HSE06 hybrid DFT gives Cs<sub>2</sub>NaIrF<sub>6</sub> (space group Fm-3m) a volume of the unit cell of 689.3 Å³, a number of atoms in the cell of 40 and a volume per atom of 17.23 Å³.
r2SCAN meta-GGA gives La<sub>3</sub>Sc<sub>3</sub>As<sub>2</sub>S (space group Cm) a volume of the unit cell of 465.4 Å³, a number of formula units Z of 2 and a volume per atom of 25.85 Å³.
DFT (PBEsol) predicts that Sc4IrPtGa2 (space group R-3m) has a volume of the unit cell (hexagonal axes) of 418.7 Å³ and a number of formula units Z of 3.
PET-MAD-S 1.6 (machine-learned potential) predicts that VW (space group I41/amd) has a volume of the unit cell (16 atoms) of 237.1 Å³.
PET-MAD-S 1.6+D3(BJ) (machine-learned potential) predicts that Al2S2Te (space group C2/m) has a volume of the unit cell (20 atoms) of 467.3 Å³.
r2SCAN+rVV10 gives NaSbTeO6 (space group P312) a volume of the unit cell of 117.8 Å³ and a number of formula units Z of 1.
r2SCAN meta-GGA predicts that cubic BaPbO<sub>3</sub> (space group Pm-3m) has a volume of the unit cell of 80.08 Å³ and a number of atoms in the cell of 5.
r2SCAN meta-GGA gives VNbSiGe (space group Pmm2) a volume of the unit cell of 60.57 Å³ and a number of atoms in the cell of 4.
DFT (PBE) gives Ba2GdInTe5 (space group Cmc21) a volume of the unit cell (36 atoms) of 1351 Å³.
r2SCAN+U predicts that CaCo2O4 (space group P21/m) has a volume of the unit cell of 149.5 Å³ and a number of formula units Z of 2.
DFT (PBE) gives Sc<sub>3</sub>Ga<sub>2</sub>N<sub>5</sub> (space group R-3m) a volume of the unit cell (hexagonal axes) of 325.3 Å³ and a number of formula units Z of 3.
r2SCAN meta-GGA gives InGa2Sb3 (space group Pmm2) a volume of the unit cell of 370.5 Å³ and a number of formula units Z of 2.
SevenNet-l3i5 (machine-learned potential) gives Ca<sub>3</sub>Ir<sub>2</sub>Ge<sub>4</sub> (space group C2/m) a volume of the unit cell (18 atoms) of 379.5 Å³.
PET-OMat-S (machine-learned potential) gives V<sub>7</sub>Ir (space group I4/mmm) a volume of the unit cell (Z = 2) of 215.1 Å³.
PET-OMat (a learned potential that was trained on PBE), at its own relaxed structure and not DFT's gives B2 ScAl (space group Pm-3m) a volume of the unit cell (Z = 1) of 38.64 Å³.
r2SCAN meta-GGA predicts that Mn2PN3 (space group Cmc21) has a volume of the unit cell of 263.3 Å³ and a number of atoms in the cell of 24.
r2SCAN+rVV10 predicts that SeI<sub>3</sub> (space group C2/m) has a volume of the unit cell (16 atoms) of 645.4 Å³.
CHGNet 0.3.0 (machine-learned potential) predicts that MgZnTe2 (space group P3m1) has a volume of the unit cell of 382.6 Å³, a number of atoms in the cell of 12 and a volume per atom of 31.89 Å³.
DFT (PBE) gives CaGa<sub>2</sub>Se<sub>4</sub> (space group I-4) a volume of the unit cell of 390.3 Å³ and a number of atoms in the cell of 14.
DFT (PBEsol) gives SnPb<sub>3</sub>Se<sub>2</sub>Te<sub>2</sub> (space group Fmm2) a volume of the unit cell of 988.8 Å³ and a number of formula units Z of 4.
r2SCAN+U gives Rb2CoV2O7 (space group P-421m) a volume of the unit cell of 427.4 Å³ and a number of atoms in the cell of 24.
r2SCAN meta-GGA gives HfPdMn (space group I4mm) (remark: not the ground state) a volume of the unit cell (Z = 2) of 101.6 Å³ and a volume per atom of 16.93 Å³.
r2SCAN+rVV10 gives RbNaLi4Sb2 (space group R-3m) a volume of the unit cell (hexagonal axes) of 578.4 Å³ and a number of atoms in the cell of 24.
HSE06 hybrid DFT gives Ba4Mo2SO7 (space group C2/m) a volume of the unit cell (28 atoms) of 465.0 Å³.